Calculated properties

| Crystal | Space group | Method | Remark | Result |
|---|---|---|---|---|
| Ba₄TeSI₂ | P2/m, monoclinic | r2SCAN | - | unit-cell volume 324.2 Å³; number of formula units Z 1; volume per atom 40.53 Å³ |
| BiSbTe₃ | P2/m, monoclinic | PBE+D3(BJ) | - | unit-cell volume (10 atoms) 325.3 Å³ |
| Sr3Ge4O7Se4 | Cm | r2SCAN | - | unit-cell volume (Z = 2) 784.4 Å³ |
| Nb₂IrGa₃ | R3̄m, rhombohedral | r2SCAN | - | unit-cell volume (hexagonal axes) 277.2 Å³; number of atoms in the cell 18 |
| CrTi₂HfN₄ | R3m, rhombohedral | PBEsol | - | unit-cell volume (hexagonal axes) 230.6 Å³; number of atoms in the cell 24 |
| TiOsIrGa | F4̄3m, cubic | r2SCAN | - | unit-cell volume (Z = 4) 226.2 Å³ |
| AuC₂N₃ | Cmcm, orthorhombic | HSE06+D3 | - | unit-cell volume 364.4 Å³; number of atoms in the cell 24 |
| Sr₂Co₂O₅ | P2₁, monoclinic | r2SCAN | - | unit-cell volume 240.8 Å³; number of atoms in the cell 18; volume per atom 13.38 Å³ |
| Ba₃Ag₂Ge₃ | Cmcm, orthorhombic | r2SCAN | - | unit-cell volume (Z = 4) 953.3 Å³ |
| half-Heusler YPtSb | - | HSEsol | - | unit-cell volume 275.9 Å³; number of atoms in the cell 12 |
| In2BiS | R-3m | r2SCAN | doubtful: it relaxed to a cell whose proportions differ from the given one's by over 8% | unit-cell volume (hexagonal axes) 317.3 Å³; number of formula units Z 3 |
| V₃Mn | Cmmm, orthorhombic | PBE | - | unit-cell volume 101.1 Å³; number of formula units Z 2; volume per atom 12.63 Å³ |
| NiRu₃Si₈ | Pm3̄m, cubic | LAK | - | unit-cell volume 175.1 Å³; number of atoms in the cell 12; volume per atom 14.59 Å³ |
| Mg2Pd3Si | R-3m | WC | - | unit-cell volume (hexagonal axes) 286.6 Å³; number of atoms in the cell 18 |
| TiNi₄Pt₃ | I4/mmm, tetragonal | r2SCAN | - | unit-cell volume (16 atoms) 205.4 Å³; volume per atom 12.84 Å³ |
| AgCoO₂ | R3̄m, rhombohedral | PBE+U | - | unit-cell volume (hexagonal axes, Z = 3) 129.5 Å³; volume per atom 10.79 Å³ |
| WV₃S₈ | P6̄m2, hexagonal | r²SCAN+D3(BJ) | - | unit-cell volume 210.9 Å³; number of formula units Z 1 |
| Ag₃NbSe₄ | P4̄3m, cubic | r2SCAN | - | unit-cell volume (Z = 1) 238.7 Å³ |
| Rh₄Sb₃Te₅ | R3, rhombohedral | r2SCAN | - | unit-cell volume (hexagonal axes) 809.3 Å³; number of formula units Z 3 |
| TiMg | P-6m2 | PET-OMat-S (machine-learned potential) | - | unit-cell volume (Z = 1) 38.13 Å³ |
| γ-CuBr | F-43m | HSE06+D3 | - | unit-cell volume 177.6 Å³; number of atoms in the cell 8 |
| Ag₃AuHg₂O₈ | P1̄, triclinic | PBEsol | - | unit-cell volume 179.9 Å³; number of formula units Z 1 |
| Rh₃Ni₃Cu₂Al₈ | P4/mmm, tetragonal | HSEsol | - | unit-cell volume (16 atoms) 198.2 Å³ |
| TiCrAlC | P6₃mc, hexagonal | PET-OMat-S (machine-learned potential) | - | unit-cell volume (8 atoms) 99.68 Å³ |